Within r2SCAN, Al4C2SeS in No. 82 is found to have a single-crystal elastic constant C11 of 180 GPa, a single-crystal elastic constant C12 of 78.4 GPa, a single-crystal elastic constant C13 of 87.4 GPa, a single-crystal elastic constant C33 of 171 GPa, a single-crystal elastic constant C44 of 99.8 GPa and a single-crystal elastic constant C66 of 86.7 GPa. Fr2NaYbI6 in No. 225 was studied in r2SCAN+rVV10, where its highest nuclear quadrupole resonance frequency of iodine equals 72.7 MHz.